Simulation summary

TaTi5In2 in I4/mmm, #139 / DFT-PBEsol / volume of the unit cell (16 atoms) 282.9 Å³
Er2Au2Sn in P4_2/mnm, #136 / DFT-r2SCAN / volume of the unit cell 450.6 Å³ / number of atoms in the cell 20
Li2AgSb in F-43m, #216 / DFT-PBEsol / volume of the unit cell 281.1 Å³ / number of atoms in the cell 16
ZrGeTe in Cmcm, #63 / DFT-PBE / volume of the unit cell (12 atoms) 319.0 Å³ / volume per atom 26.58 Å³
Hg2CdS3 in Cc, #9 / r2SCAN+rVV10 / volume of the unit cell 609.8 Å³ / number of formula units Z 4 / volume per atom 25.41 Å³
NbTi3Si2Ge2 in Pmmm, #47 / PET-OMat-S (machine-learned potential) / volume of the unit cell (Z = 1) 126.4 Å³
Ta2W2Mo in Fmm2, #42 / rev-vdW-DF2 / volume of the unit cell (20 atoms) 331.2 Å³ / volume per atom 16.56 Å³
CuHg2AlS4 in I-4, #82 / DFT-r2SCAN / volume of the unit cell (Z = 2) 349.0 Å³
Y4O4IBr3 in Cm, #8 / r2SCAN+D3(BJ) / volume of the unit cell 520.3 Å³ / number of atoms in the cell 24 / volume per atom 21.68 Å³
Ti6ON5 in C2/m, #12 / r2SCAN+rVV10 / volume of the unit cell 227.8 Å³ / number of formula units Z 2
Pd2In3 in P-3m1, #164 / PET-OMAD-S (machine-learned potential) / volume of the unit cell (5 atoms) 98.15 Å³
ScAu2Ga in P6_3/mmc, #194 / DFT-r2SCAN / volume of the unit cell (Z = 2) 147.4 Å³